Computed values

Crystal & Symmetry & System & Method & Calculated band gap [eV] & observed \\
\hline
LiTlBr$_2$Cl$_2$ & Cm & superlattice with 1/1 periodicity & LDA (VWN) & 1.17 & - \\
BaZn$_2$O$_3$ & Immm & - & GW (G0W0 from r2SCAN) & 3.54 & - \\
C$_{15}$H$_{17}$N$_3$O$_5$ & P2$_1$ & - & HSE06 & 5.37 & - \\
YMgSn$_2$ & I$\bar{4}$2m & - & r2SCAN & 0.00 & - \\
BiCuTe2 & Pnma & - & HSE06+D3 & 0.79 & - \\
KCrGeS$_3$ & P2$_1$/m & - & HSE06 & 1.37 & - \\
Sr$_2$ZrO$_4$ & Pbca & - & r2SCAN0 & 6.42 & - \\
CaTi2Ga4 & I4/mmm & - & LDA & 0.00 & - \\
MgCd$_2$Zn$_3$O$_6$ & P3m1 & - & MN15-L & 0.30 & - \\
Ni$_8$In & I4/mmm & - & r2SCAN & 0.00 & - \\
AgGe$_2$O$_2$(AsO$_4$) & C2/c & - & HSE06 & 3.86 & - \\
CaAlF$_5$ & Immm & - & CAM-B3LYP & 12.59 & - \\
BaSi$_2$ & P4$_3$32 & (001) in-plane biaxial strain of +1.5%, no out-of-plane cell relaxation & PBEsol & 0.00 & unstrained BaSi2 (orthorhombic, BaSi2 type, Pnma): band gap 1.3 eV (300 K, indirect; one of two listed values) \\
HfZrBi & I4mm & - & optB86b-vdW & 0.00 & - \\
Ba$_3$Sc$_2$HfO$_9$ & P$\bar{3}$m1 & biaxially strained by +0.5% in the (0001) plane & PBEsol & 0.00 & - \\
orthorhombic LaS$_2$ & - & - & r2SCAN & 0.92 & - \\